Computed values

crystal, symmetry, case, functional, remark, result
MnPb4Se2Te3, I4mm, "biaxially strained by +2.4% in the (001) plane, cell otherwise fixed", PBEsol+DMFT, not the ground state, largest screened d-shell local moment in the paramagnetic phase 4.861 Bohr magnetons; maximum short-time (τ = 0) d-shell moment 4.876 Bohr magnetons
O6PuRbU, C2/m, -, r²SCAN+U, -, net magnetization 0.20 T
Cu4Ni7Zn, P-1, -, r²SCAN, -, net magnetization 0.28 T; P(EF) -59 %
C6H5ClN6, Pc, -, r²SCAN+rVV10 shifted to the HSE06 gap, -, static refractive index n(0) 1.80; electronic part of the relative permittivity (εel) 3.25; index of refraction n for 589 nm light 1.85; birefringence Δn at long wavelengths 0.300; refractive-index anisotropy at 589 nm 0.335; reciprocal dispersive power 22